{"formula": "MnF3", "sg": "P212121", "measured": "MnF3 (monoclinic, C2/c): ordered moment = 4 μB (for Mn, 4.2 K)", "xc": "r2SCAN+U+rVV10", "largest atomic moment [μB]": 3.27, "magnetisation [T]": 0.98, "lead of parallel spins over the best other order [meV per magnetic atom]": 3}
{"formula": "Cr6C", "sg": "C2/m", "xc": "r²SCAN", "largest atomic moment [μB]": 2.47, "magnetisation [T]": 0.00, "size of the spin polarisation at Fermi level [%]": 0.00}
{"formula": "Cr3Al3Li4Sb2O16", "sg": "Cm", "xc": "r2SCAN+U", "largest atomic moment [μB]": 2.42, "magnetisation [T]": 0.00, "lead of parallel spins over the best other order [meV per magnetic atom]": -18}
{"formula": "Zr4YO9", "sg": "P1", "xc": "r²SCAN", "remark": "the magnetic order is undecided", "largest atomic moment [μB]": 0.16, "magnetisation [T]": 0.068, "lead of parallel spins over the best other order [meV per magnetic atom]": 0.0}
{"formula": "FeGe", "sg": "Cmcm", "measured": "FeGe (B20, P213): saturation moment per atom = 0.5 μB (bulk, field-saturated helimagnet); FeGe (hexagonal, P6/mmm): ordered moment = 1.67 μB (for Fe, 4.2 K)", "xc": "r²SCAN", "largest atomic moment [μB]": 2.51, "magnetisation [T]": 0.00, "size of the spin polarisation at Fermi level [%]": 0.00, "lead of parallel spins over the best other order [meV per magnetic atom]": -60}
{"formula": "CrVTe4", "sg": "P21/c", "xc": "r2SCAN+rVV10", "remark": "the magnetic order is undecided", "largest atomic moment [μB]": 3.13, "magnetisation [T]": 0.41, "size of the spin polarisation at Fermi level [%]": 17, "lead of parallel spins over the best other order [meV per magnetic atom]": 0.0}
{"formula": "PtRh2Cr", "sg": "P4/mmm", "xc": "r²SCAN", "largest atomic moment [μB]": 2.93, "magnetisation [T]": 0.00, "size of the spin polarisation at Fermi level [%]": 0.00, "lead of parallel spins over the best other order [meV per magnetic atom]": -34}
{"formula": "Lu12CoTa3O28", "sg": "P1", "xc": "r²SCAN", "remark": "the magnetic order is undecided", "largest atomic moment [μB]": 1.24, "magnetisation [T]": 0.00}